Calculated properties

Cs₃GaSe₃ in No. 14
functional: r2SCAN+rVV10
volume of the conventional unit cell (28 atoms): 1035 Å³

VWMo₂Si₈ in No. 123
functional: r2SCAN+SOC
unit cell volume: 158.1 Å³
number of formula units Z: 1

zinc-blende SiGe in F-43m
functional: GFN1-xTB (tight binding)
unit cell volume: 185.1 Å³
number of formula units Z: 4

Ba₂CaCuNi₂F₁₄ in No. 9
functional: r2SCAN+U
unit cell volume: 1046 Å³
number of atoms in the cell: 80
volume per atom: 13.08 Å³

YbZnIn in P63/mmc
functional: r2SCAN meta-GGA
volume of the unit cell (Z = 2): 135.8 Å³

MgBeSe₂ in No. 8
functional: r2SCAN meta-GGA
volume of the unit cell (16 atoms): 342.2 Å³

Li₅BrI₄ in No. 139
functional: DFT (PBEsol)
conventional cell volume (20 atoms): 493.4 Å³

BeB2C2 in I-42d
functional: DFT (PBE)
unit cell volume: 126.0 Å³
number of atoms in the cell: 20
volume per atom: 6.300 Å³

lead hexaferrite in No. 194
functional: B3LYP
unit cell volume (64 atoms): 708.5 Å³

Ca2MgNi3H9 in P-3m1
functional: MACE-MPA-0 (machine-learned potential)
unit-cell volume: 126.3 Å³
number of formula units Z: 1
volume per atom: 8.418 Å³

SrIn₂SnO₆ in No. 148
functional: SevenNet-0 (machine-learned potential)
unit cell volume (hexagonal axes, 30 atoms): 481.3 Å³
volume per atom: 16.04 Å³

TbBiSe₃ in No. 160
functional: r2SCAN meta-GGA
volume of the unit cell (hexagonal axes): 445.7 Å³
number of formula units Z: 3
volume per atom: 29.71 Å³

CdPbSe₂ in No. 99
functional: rev-vdW-DF2
cell volume V (Z = 1): 110.3 Å³
volume per atom: 27.58 Å³

NbPtSi₂ in No. 47
functional: DFT (PBEsol)
unit cell volume (4 atoms): 57.41 Å³
volume per atom: 14.35 Å³

Y₃C₂ in No. 166
functional: r2SCAN+SOC
volume of the conventional unit cell (hexagonal axes): 322.5 Å³
number of atoms in the cell: 15

barium fluoride in No. 4
functional: DFT (PBE)
unit cell volume: 361.4 Å³
number of atoms in the cell: 18
volume per atom: 20.08 Å³